r²SCAN gives Ca2Ir4ZnGa3 in P-4m2 a bulk elastic modulus of 130 GPa. MACE-MPA-0 (machine-learned potential) predicts that Ti₂WNbRu₄ in P4/mmm (remark: doubtful: the cell is unstable against strain in DFT) has a bulk elastic modulus of 219 GPa. GGA-PBEsol gives BaSr₃Cd₄In₄ in Pm a bulk elastic modulus of 39 GPa. GGA-PBEsol gives AgCu9 in Pmmm a bulk elastic modulus of 161 GPa.